Simulation summary

- Ho$_{7}$Au$_{2}$Te$_{2}$ (space group C2/m): r²SCAN g(E$_{F}$) 0.57 per eV per atom
- AgZn$_{2}$MnSe$_{4}$ (space group I$\bar{4}$2m): r²SCAN g(E$_{F}$) 0.32 per eV per atom
- IrPd$_{2}$Zn$_{5}$ (space group I4/mmm): r²SCAN g(E$_{F}$) 0.25 per eV per atom
- Hg$_{2}$ZnSe$_{3}$ (space group Cc): r2SCAN+rVV10 g(E$_{F}$) 0.002 per eV per atom